Task: estimate the r²SCAN + spin-orbit coupling result for tetragonal Cu<sub>2</sub>ZnGeTe<sub>4</sub> (space group I-42m, #121) (remark: The undoped crystal's own electrons and holes change the coefficient by 10 μV/K or more up to 10²⁰ per cm³ at 300 K, up to 10²⁰ at 600 K and up to 10²⁰ at 900 K, and the second set's often at heavier doping and lower temperature too. Those values, of which some even have their sign reversed, hang on the overlap, and on giving electrons and holes the same relaxation time. r2SCAN can close a real gap. HSE06 gives these bands a gap of 0.22 eV).
Answer: undoped Seebeck coefficient (a, 300 K) -11 μV/K, undoped Seebeck coefficient (a, 600 K) -18 μV/K, undoped Seebeck coefficient (a, 900 K) -19 μV/K, undoped Seebeck coefficient (c, 300 K) 7 μV/K, undoped Seebeck coefficient (c, 600 K) 17 μV/K and undoped Seebeck coefficient (c, 900 K) 36 μV/K

Q: What does r2SCAN give for orthorhombic intermetallic Mg<sub>11</sub>Ni<sub>4</sub>Sn<sub>9</sub> (space group Cmmm, #65)?
A: The computed band gap is 0.0 eV.